Calculated properties

4H-SiC, pair made of substitutional P on the C site and substitutional Ti on the Si site
functional: HSE06
pair binding energy (positive if bound) for P_{C}^{•} + Ti_{Si}^{×} -> (P_{C}-Ti_{Si})^{•}: 0.48 eV
pair binding energy (positive if bound) for P_{C}^{•} + Ti_{Si}′ -> (P_{C}-Ti_{Si})^{×}: 1.15 eV

β-Ga2O3 (space group C2/m, No. 12), pair made of substitutional C on the O site and substitutional In on the Ga site
functional: HSE06
remark: C_O–In_Ga(+4) may not be converged
pair binding energy (positive if bound) for C_{O}^{••••} + In_{Ga}^{×} -> (C_{O}-In_{Ga})^{••••}: -0.46 eV

HfO2 (space group Pca21, No. 29), pair made of substitutional La on the Hf site and substitutional Mg on the Hf site
functional: r2SCAN
remark: the host may rearrange around La_Hf–Mg_Hf(+1); the host may rearrange around Mg_Hf(+1)
pair binding energy (positive if bound) for La_{Hf}^{×} + Mg_{Hf}^{•} -> (La_{Hf}-Mg_{Hf})^{•}: 1.08 eV

anatase TiO2 (space group I41/amd, No. 141), pair made of substitutional N on the O site and interstitial H
functional: HSE06
remark: N_O–H_i(+6) may not be converged
pair binding energy (positive if bound) for E_F = E_v + E_g/2: -0.17 eV

alpha-GaN, pair made of substitutional O on the N site and a N interstitial
functional: HSE06
remark: O_N–N_i(-2) has rearranged away from the named sites
pair binding energy (positive if bound) for n-type limit, E_F = E_c: 2.16 eV

diamond cubic Si (space group Fd-3m), Au on Si's site next to Sb on Si's site
functional: HSE06
pair binding energy (positive if bound) for p-type limit, E_F = E_v: 0.05 eV
pair binding energy (positive if bound) for E_F = E_v + E_g/2: 0.51 eV
pair binding energy (positive if bound) for n-type limit, E_F = E_c: 0.99 eV
pair binding energy (positive if bound) for neutral pair from neutral constituents: 1.08 eV

zinc-blende GaAs (space group F-43m), Sn on Ga's site next to a vacancy of Ga
functional: HSE06
remark: Sn_Ga–v_Ga can rearrange into a lower defect; v_Ga can rearrange into a lower defect
pair binding energy (positive if bound) for p-type limit, E_F = E_v: 0.22 eV
pair binding energy (positive if bound) for E_F = E_v + E_g/2: 0.91 eV
pair binding energy (positive if bound) for n-type limit, E_F = E_c: 0.93 eV
pair binding energy (positive if bound) for neutral pair from neutral constituents: 1.57 eV